At the DFT (r2SCAN) level, Ca2Al2O5 (Ima2) shows a highest directional κL at 300 K (r2SCAN) of 6.22 W m⁻¹ K⁻¹. According to r2SCAN+rVV10, Sb3AsSe6 (P21/m) has an average volume per atom of 27.9 A^3/atom. At the DFT (r2SCAN) level, Pd2PtCu5 (I4/mmm) shows an asymmetry parameter of the electric field gradient at Pd of 0.00. At the r2SCAN shifted to the HSE06 gap level, LiAg2InCl6 (R3) shows a photon energy hν at the 1 per micron onset of direct absorption of 4.07 eV, a calculated optical absorption onset relative to Eg of 0.48 eV, a photon energy hν at the 10 per micron onset of direct absorption of 4.69 eV, a coefficient of direct absorption for 589 nm light of 0.00 per μm and an ideal PCE at 0.5 μm absorber thickness (direct transitions only) of 0.1 %. According to DFT (r2SCAN), SrMgSi (P4/nmm) has a ΔHf of -0.48 eV atom⁻¹. According to r2SCAN with HSE06 band edges, V(O) in BeO (P42/mnm) (remark: further charges may be stable) has a free-to-bound emission linewidth at 300 K (electron capture in charge state +1) of 0.97 eV. According to PBEsol+DMFT, Mn2CoAl (F-43m) (+3% shear strain between [110] and [001]) has a largest long-lived d-shell local moment in the paramagnetic state of 3.158 Bohr magnetons and a maximum instantaneous local moment of a d shell of 3.414 Bohr magnetons. According to hybrid DFT (HSE06), MgCu2SiSSe3 (Cm) (+0.8% biaxial strain in the (001) plane) has a calculated Eg^dir of 2.186 eV, a directional harmonic mean hole mass ⟨1/mh*⟩⁻¹ of 0.507 m₀, a strain-induced change in total energy of 0.686 meV atom⁻¹ and a mean biaxial stress (tension positive) of 0.631 GPa. According to r2SCAN+U+rVV10, (NH4)3KCu2Cl8·4H2O (P-4) has a spontaneous magnetization of 0.053 T. At the DFT (r2SCAN) level, Hf2ZrTiN4 (P2/m) shows a light transmittance τv of a 10 nm layer of 58 %, a width of the energy range where the principal components of Re ε differ in sign of 0.00 eV and an absorptive part ε2 of the interband dielectric function averaged from 800 to 2500 nm of 21. At the DFT (LDA) level, ZnCdTaN3 (Cm) ((1+1) SL) (remark: doubtful: it includes the strain energy of another functional's geometry) shows a ΔHf of -0.80 eV atom⁻¹. At the hybrid DFT (HSE06) level, Ir2Se2BrCl (Pmm2) shows a calculated lowest direct bandgap of 0.69 eV, a calculated band gap including spin-orbit coupling of 0.86 eV and a calculated Eg^dir (with SOC) of 0.86 eV. According to DFT (r2SCAN), Ra3In2UO9 (P-3m1) has an average volume per atom of 15.9 A^3/atom. At the DFT (r2SCAN) level, Ho3Rh9Sn3Si2 (P-62m) shows a C11 of 272 GPa, a C12 of 104 GPa, a C13 of 129 GPa, a C33 of 268 GPa and a C44 of 82.2 GPa. At the r2SCAN+rVV10 level, HfH2Te (R-3m) shows a ρ_calc of 8.76 g/cc, a signed distance to the hull of all other phases (positive above) of -43 meV atom⁻¹ and an E_coh of 4.09 eV atom⁻¹. At the DFT (r2SCAN) level, ZnGeN2 (P21/c) shows an average on-site force constant of Zn of 166 N/m, an average on-site force constant of Ge of 440 N/m and an average on-site force constant of N of 304 N/m. According to hybrid DFT (HSE06), Sb6As8Te21 (P31c) has a calculated energy band gap of 0.77 eV. At the SG4 level, Nb2WReS8 (Amm2) (remark: doubtful: it includes the strain energy of another functional's geometry) shows a total energy minus that of the Pmm2 configuration in which 0% of pairs are unlike of -66.08 meV atom⁻¹. At the PET-OMAD-S+D3(BJ) (machine-learned potential) level, Mg2LaZnP3 (P63/mmc) shows an elastic stiffness c44 of 25.31 GPa, a Hill-averaged Poisson ratio of 0.307, a longitudinal sound velocity vl (polycrystalline) of 5.365 km/s, a polycrystalline shear wave velocity of 2.832 km/s and a Debye temperature ΘD from the average sound velocity of 339.4 K. According to DFT (r2SCAN), K7NaO4 (Imm2) (remark: doubtful) has a directional harmonic mean hole mass ⟨1/mh*⟩⁻¹ of 4.816 m₀. According to DFT (r2SCAN), VFeB (P-62m) (remark: metallic, and in good metals electrons carry most of the heat) has a ratio of bulk to shear moduli (K/G) of 1.33, a longitudinal sound velocity of 8.52 km/s, a shear wave velocity of 5.22 km/s, an average sound velocity of 5.76 km/s, a characteristic Debye temperature Θ of 810 K and a minimum lattice thermal conductivity of 2.4 W m⁻¹ K⁻¹. At the r2SCAN+U and HSE06 level, Ag2Ni3F8 (C2/m) shows a high-frequency dielectric constant of 2.43, an ionic contribution to the dielectric constant of 2.87, a refractive index (RI) of 1.56, an optical anisotropy Δn of 0.013, a sub-bandgap reflectance of 0.048 and an electronic polarizability αe of 13.6 Å³ per formula unit. According to r2SCAN+rVV10, Al2Se2S (I41md) (T/K = 600) has a cubic anharmonic force as a percentage of the harmonic force at classical thermal displacements of 24, a 100 × τ_4ph⁻¹/τ_total⁻¹ for heat-carrying modes of 34 and a percent of lattice heat conduction due to interband phonon tunneling of 11. At the r2SCAN+rVV10 level, MgSiO2(CO3) (P21) shows an average volume per atom of 11.3 A^3/atom. At the derived from HSE06, and from the study of self-trapping (r2SCAN, with the carrier's self-interaction removed), with any spin-orbit correction level, Sr3Hf2O7 (Ccce) shows a calculated Eg (incl. any SOC shift) − small electron polaron level depth of 3.89 eV. According to DFT (r2SCAN), Ta6W5Ga (Immm) (remark: metallic, and in good metals electrons carry most of the heat) has a ratio of bulk to shear moduli (K/G) of 2.55, a longitudinal sound velocity of 4.64 km/s, a shear wave velocity of 2.36 km/s, an average sound velocity of 2.64 km/s, a characteristic Debye temperature Θ of 307 K and a minimum lattice thermal conductivity of 0.79 W m⁻¹ K⁻¹. According to r2SCAN+rVV10 with HSE06 band edges, Te vacancy in GaAlTe3 (Cc) (site 4a at 0.4 0.08 0.65, in the growth that favours it most) (remark: further charges may be stable) has a formation energy (charge +2, Fermi level at VBM) of 1.83 eV, a formation energy (charge +1, Fermi level at VBM) of 2.30 eV, a formation energy (charge 0, Fermi level at VBM) of 1.40 eV, a formation energy (charge -1, Fermi level at VBM) of 2.76 eV and a formation energy (charge -2, Fermi level at VBM) of 4.34 eV. At the SevenNet-0 (machine-learned potential) level, Ti6Ga2O (Fm-3m) shows a lowest zone-center optical phonon frequency (negative if imaginary) of 26.05 cm-1. At the DFT (r2SCAN) level, MoPd2Au (R3m) shows a bulk modulus of 190 GPa. According to r2SCAN shifted to the HSE06 gap+SOC, Ag3Sc3HfTe8 (R-3m) has a zero-frequency electronic refractive index of 3.43, a high-frequency dielectric constant of 11.8, a real refractive index (589 nm) of 4.02, a long-wavelength birefringence of 0.325, a birefringence Δn at 589 nm of 0.437 and a photon energy hν at the 1 per micron onset of direct absorption of 1.14 eV. According to OFR2, Fe7Pt (P4/mmm) has an optical reflectivity at a wavelength of 589 nm of 57.24 %, a real refractive index (589 nm) of 3.034, an absorption index k at 589 nm of 3.480, a real refractive index (193 nm) of 1.359 and an absorption index k at 193 nm of 1.890. According to r2SCAN+rVV10 with HSE06 band edges, V(Te) in CaAcAgTe3 (P21/m) (on the 2e position, fractional coordinates 0.75, 0.25, 0.99) (remark: further charges may be stable) has a ZPL energy for electron capture by the +1 charge state of 0.85 eV, a lattice reorganization energy λ (e⁻ capture, initial q = +1) of 0.43 eV, a mean phonon energy Eph for capture of an electron by the +1 charge state of 12 meV, a lower limit of the Huang-Rhys parameter for electron capture at q = +1 of 36.0, a classical barrier for electron capture by multiphonon emission at a center of charge +1 of 0.10 eV and a PL band maximum ħω_max for radiative capture of a CBM electron in charge state +1 of 0.42 eV.